Calculated properties

## 2H-YCuO2, at 5 GPa
GLLB-SC results
computed band gap: 4.92 eV
lab value: YCuO2 (phase not stated) at ambient pressure: optical gap = 3.5 eV

## Hg2SnGeP4 (I-4), cell parameters taken from Hg2SnGeAs4
DFT (PBEsol) results
lowest q = 0 optical phonon frequency ν_opt (minus sign if imaginary): 38.31 cm^-1

## CaPtTeO6 (P312)
r2SCAN meta-GGA results
electron effective mass for density of states calculations: 4.6 m₀
effective density of states in the conduction band at 300 K: 2.5e+20 per cm³
ΔE to next CB: 0.38 eV
hole mass: 3.8 m₀
hole density-of-states effective mass: 7.3 m₀
hole effective density of states (Nv) at 300 K: 5e+20 per cm³

## BaAg3F6 (Cmmm)
HSE06 hybrid DFT results
computed minimum vertical gap between the valence and conduction bands: 1.42 eV

## Rb2Si2Se5 (C2/c)
HSE06 hybrid DFT results
computed width of the largest electronic gap close to EF: 3.515 eV
computed energy separation between the highest filled and lowest empty states: 3.515 eV

## LaSc5Sb6 (C2/m)
r²SCAN+rVV10 results
46 component of the elastic stiffness tensor in Voigt notation: 19.8 GPa

## Sn(110)/Ni3P(110) stack
r²SCAN+rVV10 results
work of separation: 2.06 J/m2
smallest cross-interface atomic separation: 2.50 Å
contact potential difference V_CPD: -0.327 eV

## CsTlMgSnO4 (R3)
HSE06 hybrid DFT results
volume per atom: 19.1 Å³/atom

## GaSBr (Pmn2_1)
HSE06+D3 results
volume per atom: 24.8 Å³/atom

## Y3SbAs2 (Immm)
r²SCAN+rVV10 results
resistivity–mean free path product along the worst axis: 87.3 ×10⁻¹⁶ Ω m²

## BaSrInNbO6 (F-43m)
r2SCAN meta-GGA results
r2SCAN Eg w/o SOC: 4.10 eV

## C18H32CuN2O16 (P-1)
r²SCAN+rVV10 results
mean Bader charge on nitrogen atoms: -1.37 e
mean Bader charge on hydrogen atoms: 0.39 e
mean Bader charge on copper atoms: 1.29 e
mean Bader charge on carbon atoms: 0.50 e
mean Bader charge on oxygen atoms: -1.26 e

## MoMnFeZn (F-43m), under biaxial strain of -1.5% in the (001) plane
PBEsol+DMFT results
long-time d-shell moment in the paramagnet (maximum over sites): 0.913 μ_B
largest unscreened (instantaneous) d-shell local moment: 2.136 μ_B
effective mass enhancement: 1.751

## V2O2F3 (P-1)
r²SCAN+U results
molecular-field ordering temperature: 196 K
Weiss constant θ: 127 K
magnon bandwidth: 158 meV

## tetragonal silicon disulfide(101), terminated by half a plane of S over S and Si
r2SCAN meta-GGA results
outward relaxation of surface S atoms relative to the slab center: 0.10 Å

## potassium trisulfide (Cmc2_1)
r²SCAN+rVV10 and r²SCAN results
remark: signs depend on the cell's orientation
piezoelectric matrix element d15 (strain-charge form): 2.9 pC/N
piezoelectric matrix element d24 (strain-charge form): -3.8 pC/N
piezoelectric matrix element d31 (strain-charge form): 6.9 pC/N
piezoelectric matrix element d32 (strain-charge form): -4.3 pC/N
piezoelectric matrix element d33 (strain-charge form): 0.0 pC/N